- a-Nb0.5Y0.5O1.71N0.19/AlGaAs2: dielectric-dependent PBE0 (remark: a learned potential made the glass; this method failed its lab check) computed insulator bandgap E_g 4.601 eV
- a-Hf0.5Ti0.5O1.71N0.19/4H-SiC: dielectric-dependent PBE0 (remark: a learned potential made the glass) computed insulator bandgap E_g 4.306 eV
- a-Y0.6Ge0.4O1.7/4H-SiC: dielectric-dependent PBE0 (remark: a learned potential made the glass) computed insulator bandgap E_g 5.757 eV
- amorphous Mg0.7La0.3O1.15 on 4H-SiC: dielectric-dependent PBE0 (remark: a learned potential made the glass) computed insulator bandgap E_g 5.375 eV
- a-Hf0.7Ti0.3O2/GaN: dielectric-dependent PBE0 (remark: a learned potential made the glass) computed insulator bandgap E_g 5.291 eV
- amorphous HfSrO3 on GaN: dielectric-dependent PBE0 (remark: a learned potential made the glass) computed insulator bandgap E_g 5.637 eV